DFT results

- NbVF6 (niobium vanadium fluoride) (I4/mmm, No. 139), +1% [110] uniaxial strain, lateral dimensions fixed: HSE06 (remark: doubtful) calculated bandgap 2.22 eV
- Y2PdNiAl4 intermetallic (Amm2, No. 38): LAK calculated bandgap 0.00 eV
- NaAuO2 (C2/m): B1WC calculated bandgap 2.76 eV
- GaCsSe2-mC16 (C2/c, No. 15), cell parameters taken from CsAlSe2: GW (G0W0 from HSE06) calculated bandgap 4.44 eV
- HfV2Se6 (hafnium vanadium selenide) (C2/m, No. 12), cell parameters taken from HfPt2Se6: PBEsol+DMFT calculated bandgap 0.00 eV
- Be4Cd2Se3Te3 (P3m1, No. 156): GW (G0W0 from HSE06) calculated bandgap 1.71 eV
- LaSiBO5 stillwellite (P3_121, No. 152): DD-RSH-CAM with spin-orbit coupling calculated bandgap 9.04 eV
- Ba2CuZn intermetallic (R3m, No. 160), (11-20) surface plane, 8.9 Å thin film: HSE06 calculated bandgap 0.00 eV
- Li6Be2O5 (lithium beryllium oxide) (P-1, No. 2): r2SCAN calculated bandgap 5.76 eV
- Ag5Ni2F12 (silver nickel fluoride) (C2/m, No. 12): HSE06 calculated bandgap 1.46 eV
- Sc6GaP2 (scandium gallium phosphide) (Immm, No. 71): r2SCAN calculated bandgap 0.00 eV
- Y7Ge6Se20 (P2/m, No. 10): r²SCAN+rVV10 calculated bandgap 0.00 eV
- RbKNaCl3 (rubidium potassium sodium chloride) (P2_1/m, No. 11): HSE06 calculated bandgap 6.02 eV
- filled skutterudite Ru4ThP12: HSE06 calculated bandgap 0.38 eV
- AgCoS2 (P63/mmc): LDA (remark: doubtful: the gap is so narrow that the bands may be crossed or inverted) calculated bandgap 0.11 eV
- Si2S3Se (P1): DSH calculated bandgap 4.41 eV